DFT results

hexagonal BaSn3O4 (P-62c, #190), free holes by HSE06 + spin-orbit coupling -> Seebeck coefficient (1e+18 cm⁻³ doping, 600 K) 645 uV/K, Seebeck coefficient (1e+19 cm⁻³ doping, 600 K) 447 uV/K, Seebeck coefficient (1e+20 cm⁻³ doping, 600 K) 252 uV/K, Seebeck coefficient (1e+21 cm⁻³ doping, 600 K) 86 uV/K
hexagonal BaZrSi3O9 (P-6c2, #188), mobile electrons by HSE06 + spin-orbit coupling -> Seebeck coefficient (1e+18 cm⁻³ doping, 600 K) -721 uV/K, Seebeck coefficient (1e+19 cm⁻³ doping, 600 K) -522 uV/K, Seebeck coefficient (1e+20 cm⁻³ doping, 600 K) -326 uV/K, Seebeck coefficient (1e+21 cm⁻³ doping, 600 K) -135 uV/K
Ag3InAl2Se6 (I-4), holes by r2SCAN + spin-orbit coupling (remark: The undoped crystal's own electrons and holes change the coefficient by 10 μV/K or more up to 10¹⁸ per cm³ at 900 K, and the second set's often at heavier doping and lower temperature too. Those values hang on the gap, and on giving electrons and holes the same relaxation time. r2SCAN usually makes a gap too narrow. HSE06 gives these bands a gap of 1.75 eV) -> Seebeck coefficient (1e+18 cm⁻³ doping, 600 K) 679 uV/K, Seebeck coefficient (1e+19 cm⁻³ doping, 600 K) 482 uV/K, Seebeck coefficient (1e+20 cm⁻³ doping, 600 K) 291 uV/K, Seebeck coefficient (1e+21 cm⁻³ doping, 600 K) 128 uV/K
tetragonal ordered InAs0.5P0.5 (P-4m2, #115), free holes by r2SCAN + spin-orbit coupling (remark: The undoped crystal's own electrons and holes change the coefficient by 10 μV/K or more up to 10¹⁸ per cm³ at 600 K and up to 10¹⁹ at 900 K, and the second set's often at heavier doping and lower temperature too. Those values hang on the gap, and on giving electrons and holes the same relaxation time. r2SCAN usually makes a gap too narrow. HSE06 gives these bands a gap of 0.81 eV) -> Seebeck coefficient (1e+18 cm⁻³ doping, 600 K) 565 uV/K, Seebeck coefficient (1e+19 cm⁻³ doping, 600 K) 388 uV/K, Seebeck coefficient (1e+20 cm⁻³ doping, 600 K) 209 uV/K, Seebeck coefficient (1e+21 cm⁻³ doping, 600 K) 84 uV/K